Computed values

Crystal & Space group & Case & Theory & Remark & Conduction-band effective mass [mₑ] \\
\hline
KCu3SSe & P3m1 & - & hybrid DFT (HSE06) & - & 0.47 \\
LiZn2AlO4 & I-42m & - & EV93 & - & 0.36 \\
Na5H7Se4O18 & P-1 & - & DFT (r2SCAN) & - & 0.61 \\
AgIrS₂ & #164 & - & DFT-PBEsol & - & 0.23 \\
Li₄BaSb₂ & #166 & - & MVS & - & 0.43 \\
CaBi₂S₂O₂ & #8 & - & DFT (r2SCAN) & - & 0.58 \\
ordered PbS₀.₇₅Te₀.₂₅ & #12 & +1.5% uniaxial strain along [100], other dimensions held & DFT-PBEsol & - & 0.13 \\
LiRhS₂ & #164 & - & r²SCAN+D3(BJ)-ATM & - & 0.60 \\
SrMg3PbN4 & P1 & P1 order with 46% unlike pairs & DFT-PBEsol & doubtful: it relaxed to a cell whose proportions differ from the given one's by over 8% & 0.10 \\
Rb2MnVS4 & Fddd & - & r²SCAN+rVV10 & - & 3.00 \\
CuMg₂GaS₄ & #82 & - & HISS & - & 0.26 \\
Cs₂LiNd(BO₃)₂ & #57 & - & DFT (r2SCAN) & - & 1.50 \\